- beta-lithium orthovanadate: r²SCAN net magnetic moment 0.00 μB/formula unit
- orthorhombic Zr4Ga3Ge (Pmm2, No. 25): r²SCAN net magnetic moment 0.00 μB/formula unit
- monoclinic NiTi4S8 (C2/m, No. 12): r²SCAN net magnetic moment 0.00 μB/formula unit
- tetragonal Ba2Fe3CdAs4 (P4/nmm, No. 129): r²SCAN net magnetic moment 0.00 μB/formula unit